Crystal, Symmetry, Method, Volume [Å³ per atom]
CdAt2, "I-42d, tetragonal", PET-MAD-S 1.6 (machine-learned potential), 44